{"formula": "VWMo6", "sg": "P4/mmm, #123", "xc": "PBEsol + spin-orbit coupling", "phonon-limited resistivity at 300 K [μΩ cm]": 7.1}
{"formula": "C2/m SrBi2O4(100) on P-3m1 SrMg2Bi2(0001)", "xc": "r2SCAN+rVV10 with HSE06 band edges", "valence offset (film less substrate) [eV]": -3.11}